Simulation summary

Within r2SCAN+rVV10, LaAuSb₂ (I4/mmm) is found to have a reflectance at 450 nm of 57 %, a reflectance at 550 nm of 57 %, a reflectance at 633 nm of 53 % and a reflectance at 650 nm of 52 %.
Within r2SCAN, PtGa₅ (I4/mcm) is found to have an Im ε_inter at ħω = 3 eV of 22 and an Im ε_inter at ħω = 5 eV of 6.9.